wurtzite MgSe (P63mc); DFT (PBE); formation energy: -1.26 eV/atom; vs lab value: MgSe (phase not stated): formation enthalpy -1.41 eV/atom (298 K)
Rb2K2Al3GaH16 (C2/m); DFT (PBEsol); formation energy: -0.14 eV/atom
K2ZnSnSe4 (I-42m); r2SCAN meta-GGA; formation energy: -1.00 eV/atom
SrB6 (Pm-3m); PET-OMAD-S (machine-learned potential); formation energy: -0.45 eV/atom; vs lab value: formation enthalpy -50.4 kcal/mol (298 K)
CsCuF5 (Cc); r2SCAN meta-GGA; formation energy: -1.90 eV/atom
Ba2BiF (R-3m); r2SCAN meta-GGA; formation energy: -2.03 eV/atom
HfSn3Se8 (Cm); optB88-vdW; formation energy: -0.55 eV/atom
Cs3Co2H9 (R3m); r2SCAN meta-GGA; formation energy: -0.22 eV/atom
K2Fe4O7 (P-31m); r²SCAN+rVV10; formation energy: -1.80 eV/atom
Na6SnSb (P-6m2); r2SCAN meta-GGA; formation energy: -0.37 eV/atom
Li2Rh2PdZn (P4/mmm); r2SCAN meta-GGA; formation energy: -0.23 eV/atom
Mg6TiAlB4 (P-6m2); r2SCAN meta-GGA; formation energy: -0.28 eV/atom